Task: estimate the r²SCAN result for the (101) face of LaAl4 in I4/mmm (terminated by La over Al and, on the other side, terminated by Al over Al and Al).
Answer: average surface energy 1.06 J/m^2 and mean tensile surface stress τ (in-plane average) 0.8 N/m

Task: estimate the r²SCAN+rVV10 result for Rb3PaSn2Te6 in C2/m.
Answer: atomic volume 38 Å³/atom

Task: estimate the r²SCAN result for Ba2Pd4As3P in P-4m2.
Answer: bare intraband plasma frequency ħω_p 3.94 eV, minimum unscreened ħω_p over polarizations 1.33 eV, lowest-energy plasmon 12.68 eV, plasmonic FOM (−Re ε/Im ε) at 633 nm 0.71, fraction of incident sunlight absorbed by an opaque specimen 43 % and T_lum (film thickness 10 nm) 56 %

Q: What does r²SCAN with HSE06 band edges give for P on Al's site in GaAl3P4 in P-43m (in the growth that favours it most)?
A: The formation energy with the Fermi level at midgap is 1.56 eV.

Task: estimate the r²SCAN result for ytterbium(II) chloride in Pbca (at T = 300 K).
Answer: 50% thermal conductivity accumulation frequency 30 cm-1 and 90% thermal conductivity accumulation frequency 81 cm-1

Q: What does MS-PBEl give for Hf6MoSi in Pm-3?
A: The E_form is 0.0 eV/atom.

Q: What does r²SCAN+SOC give for LaYIn2S6 in Pmn21 (remark: doubtful: the cell and its end members may not have kept one structure)?
A: The ΔH_mix relative to YInS3 (Pnma) and LaInS3 (Pnma) is 2.036 meV per atom.

Q: What does r²SCAN+rVV10 give for InSiTe3 in C2/m (at T = 600 K)?
A: The median velocity of phonons carrying heat along the worst-conducting direction is 1.4 km/s and the median relaxation time of heat-carrying phonons along the lowest-κ direction is 38 ps.

Task: estimate the r²SCAN+rVV10 result for CdHfCl6 in P-31c.
Answer: convex hull distance ΔE_hull 0.0 meV per atom, cohesive energy 3.88 eV/atom, density 3.95 g/cm^3 and formation energy per atom including spin-orbit coupling -1.892 eV/atom

Task: estimate the GGA-PBEsol result for Cu2CdSiSeTe3 in Cm (uniaxial [100] strain of -3%).
Answer: strain energy 4.786 meV per atom and σ (uniaxial, tension positive) -1.975 GPa

Q: What does r²SCAN+rVV10 give for Ba4GeAs4 in P-43n?
A: The density is 5.09 g/cm^3, the ΔE vs. competing phases is -13 meV per atom and the cohesive energy is 4.01 eV/atom.
Experimentally, it has a density of 5.04 g/cm³ (single crystal, measured density).

Task: estimate the PBEsol+DMFT result for NiPd3 in Cmmm (with the lattice vectors of PtPd3).
Answer: largest long-lived d-shell local moment in the paramagnetic state 0.903 Bohr magnetons and maximum instantaneous local moment of a d shell 1.048 Bohr magnetons

Q: What does r²SCAN+rVV10 give for La3Sb2Se in Immm?
A: The ⟨q_Bader⟩(La) is 1.59 e, the ⟨q_Bader⟩(Sb) is -1.66 e and the ⟨q_Bader⟩(Se) is -1.43 e.

Q: What does r²SCAN+rVV10 give for La4As3Se in I4/mmm?
A: The plasma energy is 3.21 eV, the RMS Fermi velocity is 6.62 ×10⁵ m/s, the product of resistivity and mean free path is 31.7 ×10⁻¹⁶ Ω m², the lowest plasma frequency ωp is 3.06 eV, the largest principal value of ωp is 3.28 eV and the ρ0λ along the best axis is 30.2 ×10⁻¹⁶ Ω m².

Task: estimate the r²SCAN result for Co2Pd9Au in P4/mmm.
Answer: net magnetic moment μ 0.6 μB per atom

Q: What does r²SCAN give for barium metavanadate in P21/c?
A: The band center of the strongest IR absorption is 481 cm-1, the integrated molar absorption coefficient of the strongest IR band is 2803 km/mol, the total infrared absorption intensity is 12781 km/mol and the frequency of the highest polar LO mode is 989 cm-1.